According to HSE06 with spin–orbit coupling, hole transport in trigonal Pb$_2$BO$_3$Br in P321 has a highest power factor over relaxation time (300 K) of 21 ×10¹⁰ W/(m K² s), a highest power factor over relaxation time (600 K) of 43 ×10¹⁰ W/(m K² s) and a highest power factor over relaxation time (900 K) of 51 ×10¹⁰ W/(m K² s). According to PET-OMat-S (machine-learned potential), tetragonal ZnAg$_2$SiS$_4$ in I$\bar{4}$ (+1.6% uniaxial deformation along [110], cell otherwise fixed) has a lowest optical phonon at the zone centre (negative if imaginary) of 34.23 cm⁻¹. According to DFT-r2SCAN, tetragonal AlGaRh$_2$ in P4/mmm has a mean interband ε2 from 800 to 2500 nm of 19. At the DFT-HSE06 level, the (Si$_\text{Zr}$–H$_\text{i}$) defect complex in monoclinic ZrO$_2$ in P2$_1$/c (remark: a level of Si_Zr–H_i may be missing) shows a metastable transition level above valence band (+1/0) of 4.69 eV, a metastable transition level below conduction band (+1/0) of 0.51 eV, a metastable transition level above valence band (0/-1) of 2.32 eV and a metastable transition level below conduction band (0/-1) of 2.88 eV. At the r2SCAN+rVV10 level, monoclinic AlIn$_2$AsSe$_3$ in Cm (temp. 300 K) shows a lattice thermal conductivity (a) of 3.6 W/(m K), a lattice thermal conductivity (b) of 7.0 W/(m K) and a lattice thermal conductivity (c) of 3.7 W/(m K). At the DFT-r2SCAN level, trigonal HfAl$_2$Sr$_3$O$_9$ in P$\bar{3}$m1 shows a nearest neighbours (Al–O) of 1.87 Å, a nearest neighbours (Hf–O) of 2.05 Å and a nearest neighbours (Sr–O) of 2.71 Å. At the DFT-r2SCAN level, Mg2Pd6BAs in P-1 shows an interband ε2 (0.5 eV) of 51, an interband ε2 (0.75 eV) of 41, an interband ε2 (1 eV) of 32, an interband ε2 (1.25 eV) of 25, an interband ε2 (1.5 eV) of 23 and an interband ε2 (2 eV) of 18. At the HSE12 level, cubic Cu$_4$PtTi in F$\bar{4}$3m shows a volume of 12.8 Å³ per atom. At the DFT-r2SCAN level, tetragonal ReTi$_4$N$_5$ in I4/m (remark: the magnetic order is undecided) shows a net moment of 0.01 μB per atom. According to DFT-r2SCAN, triclinic SrTh$_4$As$_6$O$_{24}$ in P1 has a net moment of 0.00 μB per atom. At the PBEsol+DMFT level, cubic Be$_3$MnSe$_4$ in P$\bar{4}$3m (remark: not the ground state) shows a largest lasting moment of a d shell in the paramagnet of 4.776 μB and a largest instantaneous moment of a d shell of 4.800 μB. At the r2SCAN with HSE06 band edges level, a Vac$_\text{S}$ center in rhombohedral Zn$_4$Se$_3$S in R3m (optimal growth conditions for forming the defect) (remark: further charges may be stable) shows a formation energy with Fermi level at valence band top (charge +2) of -0.52 eV, a formation energy with Fermi level at valence band top (charge +1) of 1.19 eV, a formation energy with Fermi level at valence band top (charge 0) of 2.03 eV, a formation energy with Fermi level at valence band top (charge -1) of 4.39 eV and a formation energy with Fermi level at valence band top (charge -2) of 6.58 eV. According to r2SCAN+rVV10, VP2S6 in P1 (at 600 K) has a cubic forces at classical thermal displacements percent of harmonic of 24, a four phonon percent of heat carrying phonons scattering of 10 and a tunnelling percent of conductivity of 5. According to r2SCAN+U, BiNiSbO6 in P42nm (at 300 K) has a frequency below which heat is carried (50%) of 68 cm-1 and a frequency below which heat is carried (90%) of 152 cm-1. At the DFT-r2SCAN level, hexagonal In$_3$Co$_2$Nb$_3$ in P$\bar{6}$2m shows a volume of 17.3 Å³ per atom. According to r2SCAN+rVV10, monoclinic LiN$_2$H$_6$Br in C2/c has a distance to the next valence band of 0.00 eV. According to DFT-r2SCAN, monoclinic AuMg$_2$Ca$_8$ in C2/m has a mean Bader charge (Ca) of 1.11 e, a mean Bader charge (Mg) of -2.78 e and a mean Bader charge (Au) of -3.36 e. At the r2SCAN and r2SCAN+rVV10 level, orthorhombic CdTbCsTe$_3$ in Cmcm shows a static permittivity of 11.8. According to HLE16, the (001) face of tetragonal Mn$_2$Rb$_3$Br$_7$ in I4/mmm (thickness t = 13.6 Å) (remark: not the ground state) has a surface ionization energy of 6.79 eV. At the DFT-r2SCAN level, Tb2Rh3Si5 in C2/c shows an interband ε2 (0.5 eV) of 57, an interband ε2 (0.75 eV) of 36, an interband ε2 (1 eV) of 29, an interband ε2 (1.25 eV) of 26, an interband ε2 (1.5 eV) of 19 and an interband ε2 (2 eV) of 15. According to DFT-PBEsol, cubic BiGa$_4$Sb$_3$ in P$\bar{4}$3m has a density of states within about 0.4 eV of the Fermi level of 0.059 states/eV per atom, a shear modulus (Hill average) of 28.34 GPa, a Young's modulus (Hill average) of 71.32 GPa, a highest zone-centre vibration of the computed cell of 212.5 cm⁻¹, an energy of mixing from GaSb and GaBi in the F-43m structure of 5.234 meV/atom and a Poisson's ratio (Hill average) of 0.258. At the r2SCAN+rVV10 level, the (11$\bar{2}$0) face of hexagonal TaSi$_2$ shows a work function of 4.36 eV. When TaSi2 (P6222) is measured, the work function is 4.71 eV (298 K). At the DFT-HSE06 level, triclinic V$_4$Bi$_6$SrO$_{20}$ in P$\bar{1}$ shows a calculated least direct gap of 4.14 eV, a calculated band gap with spin-orbit coupling of 3.80 eV and a calculated least direct gap with spin-orbit coupling of 3.84 eV. At the DFT-r2SCAN level, rhombohedral UBi$_6$O$_{12}$ in R$\bar{3}$ shows a net moment of 0.00 μB per atom.